Simulation summary

AgBiOTe (P4/nmm, #129) by hybrid DFT (HSE06) → calculated minimum vertical gap between the valence and conduction bands 1.04 eV, calculated E_gap with SO coupling 0.43 eV
Ag2NiCl6 (Pnnm) by hybrid DFT (HSE06) → calculated minimum vertical gap between the valence and conduction bands 0.73 eV